First-principles data

* B20 SnRh: r²SCAN cell volume V 137.4 Å³, number of formula units Z 4, volume per atom 17.17 Å³